Simulation summary

## Ba23HfN8F24 (Cm)
r²SCANh results
conventional cell volume: 2530 Å³
number of formula units Z: 2

## W2F5 (C2/c, no. 15)
GGA-PBEsol results
conventional cell volume (Z = 4): 374.8 Å³

## TiSi (P4/mmm)
r²SCAN results
conventional cell volume (2 atoms): 28.58 Å³

## AgInSn (R3m)
MACE-MPA-0 (machine-learned potential) results
conventional cell volume (hexagonal axes, 9 atoms): 215.9 Å³

## NbTi2SiC4 (P3m1, no. 156)
WC results
conventional cell volume: 101.3 Å³
number of atoms in the cell: 8
volume per atom: 12.67 Å³

## Cr3Si-type trimolybdenum silicide
BLYP results
conventional cell volume (Z = 2): 123.1 Å³

## Cs2Hf2O5 (C2/m)
r²SCAN0 results
conventional cell volume (Z = 2): 362.5 Å³

## PdZn15 (P-6m2, no. 187)
r²SCAN results
conventional cell volume (Z = 1): 223.4 Å³
volume per atom: 13.96 Å³

## B2AsSb (P3m1, no. 156)
PW91 results
conventional cell volume (Z = 1): 66.13 Å³

## Ca3ScAl8 (P3m1, no. 156)
r²SCAN results
conventional cell volume: 244.2 Å³
number of formula units Z: 1
volume per atom: 20.35 Å³

## Cs2Sn2STe2 (C2/m, no. 12)
r²SCAN results
conventional cell volume (Z = 2): 584.3 Å³

## RbAgSnCl6 (P312)
LDA results
conventional cell volume (9 atoms): 263.3 Å³
volume per atom: 29.26 Å³

## CH4N2O (P4/nmm, no. 129)
r²SCAN+D3(BJ) results
conventional cell volume: 136.6 Å³
number of formula units Z: 2
volume per atom: 8.535 Å³

## CaCd (R-3m, no. 166)
GGA-PBEsol results
conventional cell volume (hexagonal axes, 6 atoms): 179.5 Å³

## Mn2AuIn (P4/mmm)
LDA results
conventional cell volume (4 atoms): 61.94 Å³

## K2Li2SrP2 (R-3m)
MACE-MPA-0 (machine-learned potential) results
conventional cell volume (hexagonal axes, 21 atoms): 643.3 Å³
volume per atom: 30.63 Å³

## ScMg4 (I4/m, no. 87)
GGA-PBEsol results
conventional cell volume (10 atoms): 226.3 Å³

## bismuth telluride (Bi2Te3) (R-3m, no. 166)
PBE+D3(BJ) results
conventional cell volume (hexagonal axes, Z = 3): 501.2 Å³

## Nb2ZnAl3 (P63/mmc)
PET-MAD-S 1.6 (machine-learned potential) results
conventional cell volume: 184.8 Å³
number of atoms in the cell: 12
volume per atom: 15.40 Å³

## Mn3HgTe4 (R3m)
r²SCAN results
remark: not the ground state
conventional cell volume (hexagonal axes, Z = 3): 794.0 Å³
volume per atom: 33.08 Å³

## HfTaSiGe (Pmn2_1, no. 31)
PET-OMat-S (machine-learned potential) results
conventional cell volume (8 atoms): 141.3 Å³

## Pd3Ga (P6_3/mmc, no. 194)
HISS results
conventional cell volume: 117.4 Å³
number of formula units Z: 2

## GeBi2Sb2Te7 (P3m1, no. 156)
rVV10 results
conventional cell volume: 407.3 Å³
number of atoms in the cell: 12

## Na4Sr4ZrTiO10 (P4, no. 75)
r²SCAN results
conventional cell volume: 287.0 Å³
number of formula units Z: 1